First-principles data

Ca2MgSn (space group Fm-3m, #225) by r2SCAN meta-GGA => real part of the dielectric function at 633 nm 3.1, optical dielectric constant (imaginary part, 633 nm) 17
Ba4BiTe3 (space group Pm-3m, #221) by r²SCAN+rVV10 => real part of the dielectric function at 633 nm 6.2, optical dielectric constant (imaginary part, 633 nm) 1.6